PrHo₃S₆ (P2₁/m), magnesium substituting for holmium (Mg_{Ho}), at (0.16, 0.25, 0.59) on a 2e lattice site / hybrid DFT (HSE06) (remark: 4f levels left out) / (+1/-1) transition level above the valence band: 0.29 eV / (+1/-1) transition level below the conduction band: 1.50 eV
β-SnB₄O₇, (100) face, terminated by B over 2 O, from the bulk band edges / DFT (r2SCAN) / surface ionization potential: 6.8 eV
LiH₂PO₄ (Pna2₁) / DFT (r2SCAN) / crystal density: 2.12 g/cm³ / E_compound − E_competing phases: -17 meV/atom / atomization energy per atom: 4.58 eV/atom [observed: density = 2.03 g/cm³]
CuInTe2 (I-42d), (101) surface, ending in Te over In, from the bulk band edges / r2SCAN+rVV10 / surface electron affinity (EA): 4.4 eV
wurtz-stannite Li₂CdSiS₄, antisite cadmium on the lithium sublattice (Cd_{Li}), growth conditions most conducive to defect formation / r2SCAN with HSE06 band edges / defect formation energy at the valence band maximum (q = +1): -1.94 eV / defect formation energy at the valence band maximum (q = -1): 5.37 eV
ZrNi₂In₅ (I4/mmm) / DFT (r2SCAN) / real part of the dielectric function at 633 nm: 3.2 / ε″(633 nm): 25
Ca₂BN₂Br (R-3m) / DFT (r2SCAN) / volume: 19 Å³/atom
RbAgMn₂Br₆ (C2/c) / r2SCAN+U+rVV10 / electric field gradient Vzz at Mn: 1.58 ×10²¹ V/m² / η of the EFG at Mn: 0.74 / absolute value of eQV_zz/h at the manganese nucleus: 12.6 MHz / highest ν_NQR(Mn): 3.48 MHz
Al0.3125Ga0.6875As/In0.375Al0.625As0.375P0.625 on GaAs(001) / HSE06 + spin-orbit coupling / conduction band offset Ec(In₀.₃₇₅Al₀.₆₂₅As₀.₃₇₅P₀.₆₂₅) − Ec(Al₀.₃₁₂₅Ga₀.₆₈₇₅As): -0.093 eV / valence band offset Ev(Al₀.₃₁₂₅Ga₀.₆₈₇₅As) − Ev(In₀.₃₇₅Al₀.₆₂₅As₀.₃₇₅P₀.₆₂₅): 0.414 eV / calculated band gap of Al₀.₃₁₂₅Ga₀.₆₈₇₅As: 1.718 eV / calculated band gap of In₀.₃₇₅Al₀.₆₂₅As₀.₃₇₅P₀.₆₂₅: 2.038 eV
Ruddlesden-Popper Sr3Mo2O7 (I4/mmm) / r2SCAN+DMFT at 600 K / magnetic-ion contribution to the states at the poorer edge of the DMFT gap (0 if there is no gap or a wide band sets it): 0.00 %
CuMg2GaSe4 (I-42m) / AMSET without the carriers' screening of phonons (r2SCAN's bands fitted to HSE06's, with spin-orbit coupling) / p-type carrier mobility at 600 K computed with AMSET: 7 cm² V⁻¹ s⁻¹ / AMSET power factor S²σ at optimal hole doping at 600 K: 8.3 μW/(cm K²) / AMSET-predicted Seebeck coefficient α at nh = 10¹⁹ cm⁻³ and T = 600 K: 469 uV/K / p-type zT_max at 600 K for an assumed κ_lat: 0.39 / AMSET hole mobility along the second-best axis at 600 K: 7 cm² V⁻¹ s⁻¹ / polar optical phonon scattering rate of holes in the pure crystal at 600 K: 177.0 per ps
Cu3TaTe4 (P-43m) / r2SCAN+rVV10 / η of the EFG at Te: 0.00